Computed values

CaAg6F8 (R-3), holes
functional: HSE06 + spin-orbit coupling
remark: The holes are so heavy that they may hop rather than move in bands, which the calculation assumes
Seebeck coefficient at 300 K (doping 1e+18 per cm³): 788 μV/K
Seebeck coefficient at 300 K (doping 1e+19 per cm³): 590 μV/K
Seebeck coefficient at 300 K (doping 1e+20 per cm³): 391 μV/K
Seebeck coefficient at 300 K (doping 1e+21 per cm³): 192 μV/K

wulfenite (PbMoO4) (I41/a), holes
functional: HSE06 + spin-orbit coupling
Seebeck coefficient at 300 K (doping 1e+18 per cm³): 676 μV/K
Seebeck coefficient at 300 K (doping 1e+19 per cm³): 478 μV/K
Seebeck coefficient at 300 K (doping 1e+20 per cm³): 284 μV/K
Seebeck coefficient at 300 K (doping 1e+21 per cm³): 114 μV/K